Computed values

At the r2SCAN+U level, trinickel bis(arsenate) [No. 64] shows a vibrational free energy F_vib at T = 50 K of 74 meV/atom, a vibrational free energy F_vib at T = 100 K of 73 meV/atom, a vibrational free energy F_vib at T = 200 K of 66 meV/atom, a vibrational free energy F_vib at T = 298 K of 52 meV/atom, a vibrational free energy F_vib at T = 600 K of -25 meV/atom and a vibrational free energy F_vib at T = 1000 K of -181 meV/atom.

At the r2SCAN meta-GGA level, Sr7HfB6O18 [No. 148] shows a vibrational free energy F_vib at T = 50 K of 85 meV/atom, a vibrational free energy F_vib at T = 100 K of 83 meV/atom, a vibrational free energy F_vib at T = 200 K of 73 meV/atom, a vibrational free energy F_vib at T = 298 K of 55 meV/atom, a vibrational free energy F_vib at T = 600 K of -32 meV/atom and a vibrational free energy F_vib at T = 1000 K of -199 meV/atom.

According to r2SCAN+rVV10, Pd3Cs2S4 [No. 69] has a vibrational free energy F_vib at T = 50 K of 32 meV/atom, a vibrational free energy F_vib at T = 100 K of 26 meV/atom, a vibrational free energy F_vib at T = 200 K of 4 meV/atom, a vibrational free energy F_vib at T = 298 K of -28 meV/atom, a vibrational free energy F_vib at T = 600 K of -169 meV/atom and a vibrational free energy F_vib at T = 1000 K of -416 meV/atom.

At the r2SCAN meta-GGA level, NbCuO3F [No. 2] shows a vibrational free energy F_vib at T = 50 K of 65 meV/atom, a vibrational free energy F_vib at T = 100 K of 64 meV/atom, a vibrational free energy F_vib at T = 200 K of 54 meV/atom, a vibrational free energy F_vib at T = 298 K of 37 meV/atom, a vibrational free energy F_vib at T = 600 K of -52 meV/atom and a vibrational free energy F_vib at T = 1000 K of -226 meV/atom.

According to r2SCAN meta-GGA, Al2CS [No. 122] has a vibrational free energy F_vib at T = 50 K of 75 meV/atom, a vibrational free energy F_vib at T = 100 K of 74 meV/atom, a vibrational free energy F_vib at T = 200 K of 68 meV/atom, a vibrational free energy F_vib at T = 298 K of 55 meV/atom, a vibrational free energy F_vib at T = 600 K of -19 meV/atom and a vibrational free energy F_vib at T = 1000 K of -171 meV/atom.

At the r2SCAN meta-GGA level, BaPtTeO6 [P312] shows a vibrational free energy F_vib at T = 50 K of 69 meV/atom, a vibrational free energy F_vib at T = 100 K of 66 meV/atom, a vibrational free energy F_vib at T = 200 K of 56 meV/atom, a vibrational free energy F_vib at T = 298 K of 39 meV/atom, a vibrational free energy F_vib at T = 600 K of -50 meV/atom and a vibrational free energy F_vib at T = 1000 K of -223 meV/atom.

At the r2SCAN meta-GGA level, ZrAg2Sr2S5 [No. 12] shows a vibrational free energy F_vib at T = 50 K of 28 meV/atom, a vibrational free energy F_vib at T = 100 K of 23 meV/atom, a vibrational free energy F_vib at T = 200 K of 0.0 meV/atom, a vibrational free energy F_vib at T = 298 K of -33 meV/atom, a vibrational free energy F_vib at T = 600 K of -179 meV/atom and a vibrational free energy F_vib at T = 1000 K of -431 meV/atom.

According to r2SCAN meta-GGA, MgHgO2 [C2/c] has a vibrational free energy F_vib at T = 50 K of 57 meV/atom, a vibrational free energy F_vib at T = 100 K of 54 meV/atom, a vibrational free energy F_vib at T = 200 K of 42 meV/atom, a vibrational free energy F_vib at T = 298 K of 22 meV/atom, a vibrational free energy F_vib at T = 600 K of -77 meV/atom and a vibrational free energy F_vib at T = 1000 K of -266 meV/atom.

According to r2SCAN meta-GGA, Sn2GeSi [No. 122] has a vibrational free energy F_vib at T = 50 K of 33 meV/atom, a vibrational free energy F_vib at T = 100 K of 29 meV/atom, a vibrational free energy F_vib at T = 200 K of 9 meV/atom, a vibrational free energy F_vib at T = 298 K of -21 meV/atom, a vibrational free energy F_vib at T = 600 K of -156 meV/atom and a vibrational free energy F_vib at T = 1000 K of -394 meV/atom.

At the r2SCAN meta-GGA level, Hf5Te4 [I4/m] shows a vibrational free energy F_vib at T = 50 K of 21 meV/atom, a vibrational free energy F_vib at T = 100 K of 16 meV/atom, a vibrational free energy F_vib at T = 200 K of -10 meV/atom, a vibrational free energy F_vib at T = 298 K of -47 meV/atom, a vibrational free energy F_vib at T = 600 K of -205 meV/atom and a vibrational free energy F_vib at T = 1000 K of -474 meV/atom.

According to r2SCAN meta-GGA, Cu2BiNaF8 [No. 97] has a vibrational free energy F_vib at T = 50 K of 45 meV/atom, a vibrational free energy F_vib at T = 100 K of 42 meV/atom, a vibrational free energy F_vib at T = 200 K of 28 meV/atom, a vibrational free energy F_vib at T = 298 K of 4 meV/atom, a vibrational free energy F_vib at T = 600 K of -109 meV/atom and a vibrational free energy F_vib at T = 1000 K of -317 meV/atom.

According to r2SCAN meta-GGA, Zr4GaN3 [No. 194] has a vibrational free energy F_vib at T = 50 K of 55 meV/atom, a vibrational free energy F_vib at T = 100 K of 53 meV/atom, a vibrational free energy F_vib at T = 200 K of 43 meV/atom, a vibrational free energy F_vib at T = 298 K of 23 meV/atom, a vibrational free energy F_vib at T = 600 K of -74 meV/atom and a vibrational free energy F_vib at T = 1000 K of -259 meV/atom.

According to r2SCAN+U, rhombohedral FeF3 [R-3c] has a vibrational free energy F_vib at T = 50 K of 55 meV/atom, a vibrational free energy F_vib at T = 100 K of 53 meV/atom, a vibrational free energy F_vib at T = 200 K of 42 meV/atom, a vibrational free energy F_vib at T = 298 K of 23 meV/atom, a vibrational free energy F_vib at T = 600 K of -75 meV/atom and a vibrational free energy F_vib at T = 1000 K of -262 meV/atom.

According to r2SCAN meta-GGA, Zn2Ti3O8 [P4332] has a vibrational free energy F_vib at T = 50 K of 70 meV/atom, a vibrational free energy F_vib at T = 100 K of 69 meV/atom, a vibrational free energy F_vib at T = 200 K of 62 meV/atom, a vibrational free energy F_vib at T = 298 K of 47 meV/atom, a vibrational free energy F_vib at T = 600 K of -33 meV/atom and a vibrational free energy F_vib at T = 1000 K of -195 meV/atom.

According to r2SCAN meta-GGA, PtSrGe3 [No. 107] has a vibrational free energy F_vib at T = 50 K of 24 meV/atom, a vibrational free energy F_vib at T = 100 K of 19 meV/atom, a vibrational free energy F_vib at T = 200 K of -4 meV/atom, a vibrational free energy F_vib at T = 298 K of -39 meV/atom, a vibrational free energy F_vib at T = 600 K of -188 meV/atom and a vibrational free energy F_vib at T = 1000 K of -447 meV/atom.

At the r2SCAN+rVV10 level, Zn5Te4Se [No. 156] shows a vibrational free energy F_vib at T = 50 K of 23 meV/atom, a vibrational free energy F_vib at T = 100 K of 17 meV/atom, a vibrational free energy F_vib at T = 298 K of -44 meV/atom, a vibrational free energy F_vib at T = 600 K of -199 meV/atom and a vibrational free energy F_vib at T = 1000 K of -465 meV/atom.

At the r2SCAN+U level, dipotassium manganate [No. 62] shows a vibrational free energy F_vib at T = 50 K of 58 meV/atom, a vibrational free energy F_vib at T = 100 K of 54 meV/atom, a vibrational free energy F_vib at T = 200 K of 38 meV/atom, a vibrational free energy F_vib at T = 298 K of 13 meV/atom, a vibrational free energy F_vib at T = 600 K of -101 meV/atom and a vibrational free energy F_vib at T = 1000 K of -308 meV/atom.

According to r2SCAN meta-GGA, Pd3Mg2O8 [No. 12] has a vibrational free energy F_vib at T = 50 K of 75 meV/atom, a vibrational free energy F_vib at T = 100 K of 74 meV/atom, a vibrational free energy F_vib at T = 200 K of 68 meV/atom, a vibrational free energy F_vib at T = 298 K of 56 meV/atom, a vibrational free energy F_vib at T = 600 K of -17 meV/atom and a vibrational free energy F_vib at T = 1000 K of -168 meV/atom.

At the r2SCAN meta-GGA level, Li2SnTeO6 [Pnn2] shows a vibrational free energy F_vib at T = 50 K of 73 meV/atom, a vibrational free energy F_vib at T = 100 K of 72 meV/atom, a vibrational free energy F_vib at T = 200 K of 65 meV/atom, a vibrational free energy F_vib at T = 298 K of 51 meV/atom, a vibrational free energy F_vib at T = 600 K of -27 meV/atom and a vibrational free energy F_vib at T = 1000 K of -184 meV/atom.

At the r2SCAN+rVV10 level, In2TeS2 [No. 109] shows a vibrational free energy F_vib at T = 50 K of 29 meV/atom, a vibrational free energy F_vib at T = 100 K of 23 meV/atom, a vibrational free energy F_vib at T = 200 K of -2 meV/atom, a vibrational free energy F_vib at T = 298 K of -37 meV/atom, a vibrational free energy F_vib at T = 600 K of -187 meV/atom and a vibrational free energy F_vib at T = 1000 K of -445 meV/atom.

According to r2SCAN meta-GGA, rock-salt lutetium monosulfide has a vibrational free energy F_vib at T = 50 K of 34 meV/atom, a vibrational free energy F_vib at T = 100 K of 29 meV/atom, a vibrational free energy F_vib at T = 200 K of 9 meV/atom, a vibrational free energy F_vib at T = 298 K of -22 meV/atom, a vibrational free energy F_vib at T = 600 K of -158 meV/atom and a vibrational free energy F_vib at T = 1000 K of -397 meV/atom.

According to r2SCAN meta-GGA, Ag2GeTeO6 [R3] has a vibrational free energy F_vib at T = 50 K of 64 meV/atom, a vibrational free energy F_vib at T = 100 K of 61 meV/atom, a vibrational free energy F_vib at T = 200 K of 48 meV/atom, a vibrational free energy F_vib at T = 298 K of 28 meV/atom, a vibrational free energy F_vib at T = 600 K of -69 meV/atom and a vibrational free energy F_vib at T = 1000 K of -254 meV/atom.

At the r2SCAN meta-GGA level, WMg2AgO6 [No. 1] shows a vibrational free energy F_vib at T = 50 K of 66 meV/atom, a vibrational free energy F_vib at T = 100 K of 64 meV/atom, a vibrational free energy F_vib at T = 200 K of 55 meV/atom, a vibrational free energy F_vib at T = 298 K of 39 meV/atom, a vibrational free energy F_vib at T = 600 K of -48 meV/atom and a vibrational free energy F_vib at T = 1000 K of -218 meV/atom.

At the r2SCAN+rVV10 level, Ag3Sm2CsTe5 [No. 63] shows a vibrational free energy F_vib at T = 50 K of 15 meV/atom, a vibrational free energy F_vib at T = 100 K of 6 meV/atom, a vibrational free energy F_vib at T = 200 K of -27 meV/atom, a vibrational free energy F_vib at T = 298 K of -72 meV/atom, a vibrational free energy F_vib at T = 600 K of -255 meV/atom and a vibrational free energy F_vib at T = 1000 K of -557 meV/atom.

At the r2SCAN meta-GGA level, KPO2NH [No. 148] shows a vibrational free energy F_vib at T = 50 K of 126 meV/atom, a vibrational free energy F_vib at T = 100 K of 124 meV/atom, a vibrational free energy F_vib at T = 200 K of 115 meV/atom, a vibrational free energy F_vib at T = 298 K of 101 meV/atom, a vibrational free energy F_vib at T = 600 K of 27 meV/atom and a vibrational free energy F_vib at T = 1000 K of -118 meV/atom.

At the r2SCAN+rVV10 level, C2H6MnO6P2 [P-1] shows a vibrational free energy F_vib at T = 50 K of 173 meV/atom, a vibrational free energy F_vib at T = 100 K of 172 meV/atom, a vibrational free energy F_vib at T = 200 K of 166 meV/atom, a vibrational free energy F_vib at T = 298 K of 156 meV/atom, a vibrational free energy F_vib at T = 600 K of 102 meV/atom and a vibrational free energy F_vib at T = 1000 K of -11 meV/atom.

According to r2SCAN meta-GGA, pyrochlore indium digermanate has a vibrational free energy F_vib at T = 50 K of 71 meV/atom, a vibrational free energy F_vib at T = 100 K of 70 meV/atom, a vibrational free energy F_vib at T = 200 K of 61 meV/atom, a vibrational free energy F_vib at T = 298 K of 46 meV/atom, a vibrational free energy F_vib at T = 600 K of -37 meV/atom and a vibrational free energy F_vib at T = 1000 K of -201 meV/atom.

At the r2SCAN meta-GGA level, chalcopyrite zinc silicon diarsenide [No. 122] shows a vibrational free energy F_vib at T = 50 K of 40 meV/atom, a vibrational free energy F_vib at T = 100 K of 36 meV/atom, a vibrational free energy F_vib at T = 200 K of 20 meV/atom, a vibrational free energy F_vib at T = 298 K of -5 meV/atom, a vibrational free energy F_vib at T = 600 K of -126 meV/atom and a vibrational free energy F_vib at T = 1000 K of -344 meV/atom.

At the r2SCAN+rVV10 level, CdS [P42/mnm] shows a vibrational free energy F_vib at T = 50 K of 31 meV/atom, a vibrational free energy F_vib at T = 100 K of 25 meV/atom, a vibrational free energy F_vib at T = 200 K of 2 meV/atom, a vibrational free energy F_vib at T = 298 K of -32 meV/atom, a vibrational free energy F_vib at T = 600 K of -177 meV/atom and a vibrational free energy F_vib at T = 1000 K of -429 meV/atom.

At the r2SCAN meta-GGA level, Ti7Ca2O16 [No. 148] shows a vibrational free energy F_vib at T = 50 K of 72 meV/atom, a vibrational free energy F_vib at T = 100 K of 71 meV/atom, a vibrational free energy F_vib at T = 200 K of 65 meV/atom, a vibrational free energy F_vib at T = 298 K of 52 meV/atom, a vibrational free energy F_vib at T = 600 K of -24 meV/atom and a vibrational free energy F_vib at T = 1000 K of -180 meV/atom.

According to r2SCAN meta-GGA, zirconium tungstate [No. 31] has a vibrational free energy F_vib at T = 50 K of 70 meV/atom, a vibrational free energy F_vib at T = 100 K of 68 meV/atom, a vibrational free energy F_vib at T = 200 K of 55 meV/atom, a vibrational free energy F_vib at T = 298 K of 35 meV/atom, a vibrational free energy F_vib at T = 600 K of -62 meV/atom and a vibrational free energy F_vib at T = 1000 K of -245 meV/atom.

At the r2SCAN+U level, AlFeCuO4 [No. 91] shows a vibrational free energy F_vib at T = 50 K of 70 meV/atom, a vibrational free energy F_vib at T = 100 K of 69 meV/atom, a vibrational free energy F_vib at T = 200 K of 62 meV/atom, a vibrational free energy F_vib at T = 298 K of 48 meV/atom, a vibrational free energy F_vib at T = 600 K of -30 meV/atom and a vibrational free energy F_vib at T = 1000 K of -189 meV/atom.